Simulation summary

According to PET-MAD-S 1.6 (machine-learned potential), Hf2WCN2 (P3m1) has a lowest ω_opt(Γ) (< 0 if imaginary) of 95.20 cm^-1.
According to PET-OMAD-S (machine-learned potential), full-Heusler LiPd2Ge has a lowest ω_opt(Γ) (< 0 if imaginary) of 132.6 cm^-1.
At the DFT (PBEsol) level, OsSi (P2_13) (on the lattice of CoSi) shows a lowest ω_opt(Γ) (< 0 if imaginary) of 170.6 cm^-1.
According to DFT (PBE), ordered Sr0.5Ca0.5ZrO3 (P4/mmm) has a lowest ω_opt(Γ) (< 0 if imaginary) of -149.8 cm^-1.
At the DFT (PBEsol) level, TaRe2 (P-3m1) shows a lowest ω_opt(Γ) (< 0 if imaginary) of 128.3 cm^-1, a ρab (phonon-limited, 300 K) of 13.00 μΩ·cm, a phonon contribution to the c-axis resistivity at 300 K of 15.66 μΩ·cm, an electron-phonon mass enhancement parameter λ of 0.806 and an electron MFP at 300 K of 4.823 nm.
At the DFT-LDA level, SnMoSe4 (I-4) shows a lowest ω_opt(Γ) (< 0 if imaginary) of 15.64 cm^-1.
According to DFT (PBEsol), LiTaF6 (R-3) has a lowest ω_opt(Γ) (< 0 if imaginary) of 21.38 cm^-1.
At the DFT (PBEsol) level, beta-SrBr2 shows a lowest ω_opt(Γ) (< 0 if imaginary) of 107.6 cm^-1, an average lattice thermal conductivity at 300 K of 1.544 W m⁻¹ K⁻¹ and a Tr(κL)/3 at 300 K with zero isotopic mass variance of 1.547 W m⁻¹ K⁻¹.
At the DFT-LDA level, ordered Hg0.5Zn0.5Se0.5Te0.5 (R3m) shows a lowest ω_opt(Γ) (< 0 if imaginary) of 26.15 cm^-1.
According to PET-MAD-S 1.6 (machine-learned potential), an atomically thin sheet of Ge2CO2 has a lowest ω_opt(Γ) (< 0 if imaginary) of 173.0 cm^-1.
At the DFT (PBEsol) level, ceria (CeO2) (Fm-3m) (+2% biaxial strain in the (001) plane) shows a lowest ω_opt(Γ) (< 0 if imaginary) of 255.3 cm^-1.
At the PET-MAD-S 1.6 (machine-learned potential) level, WS3 (P4/nmm) shows a lowest ω_opt(Γ) (< 0 if imaginary) of -106.6 cm^-1.
At the DFT (PBEsol) level, BeTe (F-43m) (+3.6% biaxial strain in the (110) plane) shows a lowest ω_opt(Γ) (< 0 if imaginary) of 420.0 cm^-1, an average lattice thermal conductivity at 300 K of 54.02 W m⁻¹ K⁻¹ and a Tr(κL)/3 at 300 K with zero isotopic mass variance of 84.32 W m⁻¹ K⁻¹.
At the DFT (PBEsol) level, Ta2WCN2 (P-6m2) shows a lowest ω_opt(Γ) (< 0 if imaginary) of 120.7 cm^-1, a ρab (phonon-limited, 300 K) of 37.36 μΩ·cm, a phonon contribution to the c-axis resistivity at 300 K of 395.1 μΩ·cm, an electron-phonon mass enhancement parameter λ of 0.300 and an electron MFP at 300 K of 6.292 nm.
According to PET-OMat-S (machine-learned potential), HfTi2C3 (P-3m1) has a lowest ω_opt(Γ) (< 0 if imaginary) of 155.2 cm^-1.
According to r2SCAN meta-GGA, MgAlSi (P4/nmm) has a lowest ω_opt(Γ) (< 0 if imaginary) of 141.7 cm^-1.
At the DFT (PBEsol) level, TiWC (P3m1) shows a lowest ω_opt(Γ) (< 0 if imaginary) of 186.0 cm^-1.
According to DFT (PBEsol), PbTiO3 (P4mm) has a lowest ω_opt(Γ) (< 0 if imaginary) of 91.50 cm^-1, an average lattice thermal conductivity at 300 K of 4.529 W m⁻¹ K⁻¹, a lattice contribution to the thermal conductivity normal to the c axis at 300 K of 5.202 W m⁻¹ K⁻¹ and a Tr(κL)/3 at 300 K with zero isotopic mass variance of 4.539 W m⁻¹ K⁻¹. Measurements on it find a thermal conductivity of 2 W/(m K) (single crystal).
At the PET-MAD-S 1.6 (machine-learned potential) level, WVC2 (Pmm2) shows a lowest ω_opt(Γ) (< 0 if imaginary) of 228.0 cm^-1.
At the DFT (PBE) level, MgHgSe2 (R3m) shows a lowest ω_opt(Γ) (< 0 if imaginary) of 33.15 cm^-1.
At the PET-OMat-S (machine-learned potential) level, ZrWN (P3m1) shows a lowest ω_opt(Γ) (< 0 if imaginary) of 100.6 cm^-1.
According to DFT (PBEsol), ZnSe (-2.4% uniaxial strain along [001]) has a lowest ω_opt(Γ) (< 0 if imaginary) of 211.5 cm^-1, an average lattice thermal conductivity at 300 K of 20.33 W m⁻¹ K⁻¹, a lattice contribution to the thermal conductivity normal to the c axis at 300 K of 20.51 W m⁻¹ K⁻¹ and a Tr(κL)/3 at 300 K with zero isotopic mass variance of 21.42 W m⁻¹ K⁻¹. When unstrained ZnSe (F-43m) is measured, the thermal conductivity is 0.19 W/(cm K) (300 K, lattice part) and the thermal conductivity is 18 W/(m K) (polycrystal, CVD).
According to PET-OMat-S (machine-learned potential), GaAl2As2Sb (I-4m2) has a lowest ω_opt(Γ) (< 0 if imaginary) of 65.23 cm^-1.
At the CHGNet 0.3.0 (machine-learned potential) level, zinc-blende AlAs (F-43m) (+1.5% biaxial strain in the (110) plane, other dimensions held) shows a lowest ω_opt(Γ) (< 0 if imaginary) of 213.9 cm^-1.